Computed values

When ZnNi9O10 [P-1] (at 600 K) is calculated with r²SCAN+U, the cubic anharmonic force as a percentage of the harmonic force at classical thermal displacements is 24 and the percentage contribution of four-phonon processes to the scattering of heat-carrying phonons is 13. We ran DFT-r2SCAN on BiTa7O19 [P-6c2] (at 300 K) and found that its cubic anharmonic force as a percentage of the harmonic force at classical thermal displacements is 12. We ran DFT-r2SCAN on CaFeAsF [P4/nmm] (at 600 K) and found that its cubic anharmonic force as a percentage of the harmonic force at classical thermal displacements is 28, its percentage contribution of four-phonon processes to the scattering of heat-carrying phonons is 18 and its coherence contribution to lattice thermal conductivity in percent is 6. When tetragonal ErPO₄ (at T = 600 K) is calculated with DFT-r2SCAN, the cubic anharmonic force as a percentage of the harmonic force at classical thermal displacements is 18, the percentage contribution of four-phonon processes to the scattering of heat-carrying phonons is 10 and the coherence contribution to lattice thermal conductivity in percent is 5. We ran DFT-r2SCAN on SrWON2 [Pca21] (at 600 K) and found that its cubic anharmonic force as a percentage of the harmonic force at classical thermal displacements is 19, its percentage contribution of four-phonon processes to the scattering of heat-carrying phonons is 12 and its coherence contribution to lattice thermal conductivity in percent is 22. When CoAl3O6 [R3] (at 300 K) is calculated with r²SCAN+U, the cubic anharmonic force as a percentage of the harmonic force at classical thermal displacements is 11, the percentage contribution of four-phonon processes to the scattering of heat-carrying phonons is 2 and the coherence contribution to lattice thermal conductivity in percent is 1. We ran DFT-r2SCAN on Li₃Y(BO₃)₂ [P2₁/c] (at T = 600 K) and found that its cubic anharmonic force as a percentage of the harmonic force at classical thermal displacements is 20, its percentage contribution of four-phonon processes to the scattering of heat-carrying phonons is 15 and its coherence contribution to lattice thermal conductivity in percent is 40. We ran r²SCAN+rVV10 on Mg₂MnSe₃ [Imm2] (at T = 300 K) and found that its cubic anharmonic force as a percentage of the harmonic force at classical thermal displacements is 22, its percentage contribution of four-phonon processes to the scattering of heat-carrying phonons is 18 and its coherence contribution to lattice thermal conductivity in percent is 1. We ran r²SCAN+rVV10 on Sr₂P₂Se₆ [P2₁/c] (at T = 300 K) and found that its cubic anharmonic force as a percentage of the harmonic force at classical thermal displacements is 18, its percentage contribution of four-phonon processes to the scattering of heat-carrying phonons is 7 and its coherence contribution to lattice thermal conductivity in percent is 11. When ordered Hg₀.₅Cd₀.₂₅Zn₀.₂₅S [I4̄2m] (at T = 300 K) is calculated with DFT-r2SCAN, the cubic anharmonic force as a percentage of the harmonic force at classical thermal displacements is 25, the percentage contribution of four-phonon processes to the scattering of heat-carrying phonons is 39 and the coherence contribution to lattice thermal conductivity in percent is 11. We ran DFT-r2SCAN on SmPS₄ [I4₁/acd] (at T = 600 K) and found that its cubic anharmonic force as a percentage of the harmonic force at classical thermal displacements is 23, its percentage contribution of four-phonon processes to the scattering of heat-carrying phonons is 12 and its coherence contribution to lattice thermal conductivity in percent is 26. When chalcopyrite BeSnAs2 [I-42d] (at 300 K) is calculated with DFT-r2SCAN, the cubic anharmonic force as a percentage of the harmonic force at classical thermal displacements is 16, the percentage contribution of four-phonon processes to the scattering of heat-carrying phonons is 8 and the coherence contribution to lattice thermal conductivity in percent is 0.00.